DFT results

intermetallic LaCu$_2$Zn$_{10}$ (Fmmm) | r2SCAN | energy above hull 60 meV/atom | cohesive energy 2.25 eV/atom | states at Fermi level 0.28 per eV per atom | unenhanced Sommerfeld coefficient 8.7 mJ/(mol K²) | density 7.69 g/cm³
tantalum iridium nitride Ta$_3$IrN (Cmcm) | r2SCAN | energy above hull 57 meV/atom | cohesive energy 7.99 eV/atom | states at Fermi level 0.62 per eV per atom | unenhanced Sommerfeld coefficient 7.30 mJ/(mol K²) | density 17.12 g/cm³ | formation energy with spin-orbit coupling -0.845 eV/atom
intermetallic BaHg$_6$ (Pnma) | r2SCAN | energy above hull 0.0 meV/atom | cohesive energy 1.02 eV/atom | states at Fermi level 0.45 per eV per atom | unenhanced Sommerfeld coefficient 7.49 mJ/(mol K²) | density 11.46 g/cm³ | formation energy with spin-orbit coupling -0.357 eV/atom
intermetallic La$_4$PdIn (F$\bar{4}$3m) | r2SCAN | energy above hull 17 meV/atom | cohesive energy 4.23 eV/atom | states at Fermi level 0.96 per eV per atom | unenhanced Sommerfeld coefficient 13.62 mJ/(mol K²) | density 6.85 g/cm³
intermetallic NiRhPt$_6$ (P4/mmm) | r2SCAN | energy above hull 9 meV/atom | cohesive energy 5.58 eV/atom | states at Fermi level 1.09 per eV per atom | unenhanced Sommerfeld coefficient 20.56 mJ/(mol K²) | density 18.87 g/cm³ | formation energy with spin-orbit coupling -0.050 eV/atom
intermetallic BaPt$_3$Au$_2$ (P6/mmm) | r2SCAN | energy above hull 3 meV/atom | cohesive energy 4.88 eV/atom | states at Fermi level 0.61 per eV per atom | unenhanced Sommerfeld coefficient 8.58 mJ/(mol K²) | density 15.21 g/cm³ | formation energy with spin-orbit coupling -0.542 eV/atom
plutonium disilicide (PuSi2) (P6/mmm) | r2SCAN | energy above hull 0.0 meV/atom | cohesive energy 4.80 eV/atom | states at Fermi level 0.42 per eV per atom | unenhanced Sommerfeld coefficient 3.00 mJ/(mol K²) | density 8.85 g/cm³ | formation energy with spin-orbit coupling -0.609 eV/atom; vs observed: density 9.18 g/cm³ (β, pycnometric)
Sc$_2$Y$_2$CSb$_2$ (I4/mmm) | r2SCAN | energy above hull 0.0 meV/atom | cohesive energy 5.25 eV/atom | states at Fermi level 0.56 per eV per atom | unenhanced Sommerfeld coefficient 9.24 mJ/(mol K²) | density 5.49 g/cm³ | formation energy with spin-orbit coupling -1.102 eV/atom
Sc$_6$P$_5$Se (C2/m) | r2SCAN | energy above hull 0.0 meV/atom | cohesive energy 5.40 eV/atom | states at Fermi level 0.17 per eV per atom | unenhanced Sommerfeld coefficient 4.9 mJ/(mol K²) | density 3.66 g/cm³
Ca2Pd9As3 (C2/c) | r2SCAN | energy above hull 20 meV/atom | cohesive energy 4.18 eV/atom | states at Fermi level 0.49 per eV per atom | unenhanced Sommerfeld coefficient 16.2 mJ/(mol K²) | density 8.91 g/cm³
calcium cobalt nickel boride CaCoNiB$_2$ (I$\bar{4}$m2) | r2SCAN | energy above hull 48 meV/atom | cohesive energy 5.10 eV/atom | states at Fermi level 0.33 per eV per atom | unenhanced Sommerfeld coefficient 3.85 mJ/(mol K²) | density 4.86 g/cm³
Ba3Mg4Ga4 (Immm) | r2SCAN | energy above hull 70 meV/atom | cohesive energy 2.52 eV/atom | states at Fermi level 0.71 per eV per atom | unenhanced Sommerfeld coefficient 18.4 mJ/(mol K²) | density 4.21 g/cm³
La2Ni3CuGa4 (P-4m2) | r2SCAN | energy above hull 20 meV/atom | cohesive energy 4.24 eV/atom | states at Fermi level 0.73 per eV per atom | unenhanced Sommerfeld coefficient 17.2 mJ/(mol K²) | density 7.52 g/cm³
Ce5B2N6 (C2/m) | r2SCAN | energy above hull 0.0 meV/atom | cohesive energy 6.29 eV/atom | states at Fermi level 0.71 per eV per atom | unenhanced Sommerfeld coefficient 21.8 mJ/(mol K²) | density 7.27 g/cm³
ZnPdLa$_2$As$_2$O$_2$ (P$\bar{4}$m2) | r2SCAN | energy above hull 47 meV/atom | cohesive energy 5.14 eV/atom | states at Fermi level 0.50 per eV per atom | unenhanced Sommerfeld coefficient 9.44 mJ/(mol K²) | density 6.97 g/cm³
calcium magnesium copper silicide CaMgCu$_2$Si$_2$ (P$\bar{3}$m1) | r2SCAN | energy above hull 85 meV/atom | cohesive energy 3.81 eV/atom | states at Fermi level 0.32 per eV per atom | unenhanced Sommerfeld coefficient 4.56 mJ/(mol K²) | density 4.03 g/cm³